## HfTaAlC (P-6m2)
r2SCAN results
volume of the conventional unit cell: 122.0 Å³
number of atoms in the cell: 8

## SrCu<sub>2</sub>Sb<sub>2</sub> (P4/nmm)
MACE-MPA-0 (machine-learned potential) results
volume of the conventional unit cell: 229.9 Å³
number of atoms in the cell: 10

## MnSbSe<sub>2</sub>Br (Pnma)
HSE06 results
remark: not the ground state
volume of the conventional unit cell (Z = 4): 529.0 Å³

## LiAlO2 (I-42d)
r2SCAN+U results
volume of the conventional unit cell: 161.0 Å³
number of atoms in the cell: 16
volume per atom: 10.06 Å³